DFT results

IrOsPrB2 (Fdd2, no. 43) was studied in PBEsol, quasi-harmonic to first order, at constant pressure, where its molar heat capacity Cp at 300 K using the PBEsol functional equals 102.5 J/(mol K). Within PBEsol, harmonic, stannite-type CdCu2SiTe4 (element: Cu) is found to have a PBEsol first phonon gap edge ratio (upper/lower, 1 if gapless) of 1.7, an E_ZPE from PBEsol phonons of 26.0 meV atom⁻¹, a S_vib (298 K, PBEsol) of 323.2 J/(mol K), a normalized first moment of the Cu partial phonon DOS (PBEsol) of 131 cm⁻¹, a mean force constant of Cu (PBEsol) of 76 N/m and a PBEsol rms displacement of Cu along one axis at 0 K of 0.0522 Å. TlNi2S2 (I4/mmm, no. 139) was studied in PBEsol, where its lowest optical phonon frequency at Γ (imaginary shown as negative) equals 44.69 cm⁻¹, its direction-averaged CLTE at 300 K equals 21.75 ×10⁻⁶ K⁻¹, its Grüneisen parameter at 300 K equals 1.591, its CP(T = 300 K) equals 123.10 J/(mol K) and its entropy S at T = 298.15 K equals 197.65 J/(mol K). ordered Ta0.5Nb0.5C (R-3m, no. 166) was studied in PBEsol, where its lowest optical phonon frequency at Γ (imaginary shown as negative) equals 107.4 cm⁻¹, its direction-averaged CLTE at 300 K equals 5.346 ×10⁻⁶ K⁻¹, its α⊥c(300 K) equals 5.423 ×10⁻⁶ K⁻¹, its c-axis coefficient of thermal expansion (CTE) at 300 K equals 5.190 ×10⁻⁶ K⁻¹, its Grüneisen parameter at 300 K equals 1.900 and its CP(T = 300 K) equals 37.46 J/(mol K). Within PBEsol, quasi-harmonic to first order, at constant pressure, with the electrons' part, if any, Ga9Pd2Rh5La (I4mm, no. 107) is found to have a molar heat capacity Cp at 300 K using the PBEsol functional of 418 J/(mol K). C40 vanadium disilicide (VSi2) (P6422, no. 181) was studied in PET-OMat, by thermodynamic integration, where its melting point predicted by a universal machine-learning interatomic potential equals 1980 K, its heat of fusion by a universal potential equals 132.0 kJ/mol and its volume change on fusion calculated with a universal interatomic potential equals 14.5 %. In the lab, VSi2 (P6422) shows a melting point of 1680 °C (hexagonal). NiSeS (P2/m, no. 10) (double counting: fixed, kelvin: 600) was studied in PBEsol+DMFT at 600 K with a fixed double counting, where its relative DMFT spectral weight of the magnetic ions at the poorer gap edge (taken as 0 for no gap or a gap set by a wide band) equals 0.0 % and its electronic heat capacity coefficient by DMFT equals 11.4 mJ/(mol K²). ordered Al0.25In0.75P (P-43m, no. 215) was studied in PBEsol, where its direction-averaged CLTE at 300 K equals 4.089 ×10⁻⁶ K⁻¹, its Grüneisen parameter at 300 K equals 0.573, its CP(T = 300 K) equals 44.40 J/(mol K) and its entropy S at T = 298.15 K equals 58.92 J/(mol K).